DFT results

When SmNiIn [P-62m] is calculated with DFT-r2SCAN, the resistivity × MFP, worst axis is 20.9 ×10⁻¹⁶ Ω m².
When ScMg2Rh3 [P-3m1] is calculated with DFT-r2SCAN, the resistivity × MFP, worst axis is 10.7 ×10⁻¹⁶ Ω m².
When SrRhSn [C2/m] is calculated with DFT-r2SCAN, the resistivity × MFP, worst axis is 93.2 ×10⁻¹⁶ Ω m².
When Ba2Zn3AlSn4 [P-4m2] is calculated with DFT-r2SCAN, the resistivity × MFP, worst axis is 395 ×10⁻¹⁶ Ω m².
We ran DFT-r2SCAN on LaCuAsO [P4/nmm] and found that its resistivity × MFP, worst axis is 261 ×10⁻¹⁶ Ω m².
When Ni5GaAl2 [I4/mmm] is calculated with DFT-r2SCAN, the resistivity × MFP, worst axis is 11.7 ×10⁻¹⁶ Ω m².
When YTiIr2Al [I-4m2] is calculated with DFT-r2SCAN, the resistivity × MFP, worst axis is 19.5 ×10⁻¹⁶ Ω m².
When Hf2RhGa2 [P4/mbm] is calculated with DFT-r2SCAN, the resistivity × MFP, worst axis is 25.7 ×10⁻¹⁶ Ω m².
When ZrNiPdAl [P-3m1] is calculated with DFT-r2SCAN, the resistivity × MFP, worst axis is 17.2 ×10⁻¹⁶ Ω m².
When Pt14AuIn [Amm2] is calculated with DFT-r2SCAN, the resistivity × MFP, worst axis is 16.8 ×10⁻¹⁶ Ω m².
We ran DFT-r2SCAN on CaAuZn2Sn [I4mm] and found that its resistivity × MFP, worst axis is 13.6 ×10⁻¹⁶ Ω m².
When FeNi5 [Cmmm] is calculated with DFT-r2SCAN, the resistivity × MFP, worst axis is 9.30 ×10⁻¹⁶ Ω m² and the degree of transport spin polarisation is 64 %.